r²SCAN gives tetragonal Ti4VC5 (titanium vanadium carbide) in I4/m a resistivity at 300 K of a square wire 8 nm wide in r2SCAN of 39.4 μΩ cm. r²SCAN predicts that orthorhombic intermetallic Zr3Rh3Ga in Cmcm has a resistivity at 300 K of a square wire 8 nm wide in r2SCAN of 37.2 μΩ cm. r²SCAN gives cubic intermetallic Ca3YIn4 in Im-3m a resistivity at 300 K of a square wire 8 nm wide in r2SCAN of 27.4 μΩ cm. r²SCAN predicts that β-WB in Cmcm has a resistivity at 300 K of a square wire 8 nm wide in r2SCAN of 18.6 μΩ cm. r²SCAN predicts that orthorhombic TiNiP (titanium nickel phosphide) in Pnma has a resistivity at 300 K of a square wire 8 nm wide in r2SCAN of 76.8 μΩ cm.